Simulation summary

Compound & Symmetry & Functional & Result \\
\hline
tetragonal intermetallic AcCuSn & I41md, #109 & DFT (r2SCAN) & cell volume V 328.4 Å³; number of formula units Z 4 \\
rhombohedral SnGe3Si4C8 & R3m, #160 & PET-OMat-S (machine-learned potential) & cell volume V (hexagonal axes) 567.9 Å³; number of atoms in the cell 48 \\